C2KN4Ta4 (P2_1/m, No. 11)
functional: DFT (r2SCAN)
unit cell volume (Z = 2): 318.3 Å³
volume per atom: 14.47 Å³

NbO4Zr (P-4m2, No. 115)
functional: DFT (PBE)
conventional cell volume (Z = 1): 66.90 Å³

UCoGa5 (P4/mmm)
functional: PET-OMat-S (machine-learned potential)
cell volume V: 121.5 Å³
number of atoms in the cell: 7

MgS4SeZn4 (Imm2, No. 44)
functional: AM05
unit-cell volume: 421.3 Å³
number of formula units Z: 2

CuSnZn (Fmmm, No. 69)
functional: DFT (PBE)
cell volume V (24 atoms): 455.2 Å³

BrCs2F (P4/mmm, No. 123)
functional: DFT (PBEsol)
volume of the unit cell (4 atoms): 155.8 Å³
volume per atom: 38.95 Å³

Nb2O5 (Pmmn, No. 59)
functional: SevenNet-0+D3(BJ) (machine-learned potential)
unit cell volume: 202.7 Å³
number of atoms in the cell: 14
volume per atom: 14.48 Å³

GeO4Si (P2_1/c, No. 14)
functional: PET-OMAD-S+D3(BJ) (machine-learned potential)
unit cell volume: 102.0 Å³
number of formula units Z: 2
volume per atom: 8.498 Å³